Task: estimate the r²SCAN result for Zn₆AuTi [P4/mmm].
Answer: unit-cell volume 117.4 Å³ and number of atoms in the cell 8

Task: estimate the GGA-PBE result for TbFe6Sn4Ge2 [P6/mmm].
Answer: unit cell volume 212.7 Å³ and number of atoms in the cell 13

Q: What does r²SCAN give for ScRbP₂O₇ [R3m]?
A: The unit cell volume (hexagonal axes) is 497.0 Å³ and the number of formula units Z is 3.

Task: estimate the PET-OMat-S (machine-learned potential) result for Cd₄SeTe₃ [P4/mmm].
Answer: unit cell volume 221.1 Å³ and number of formula units Z 1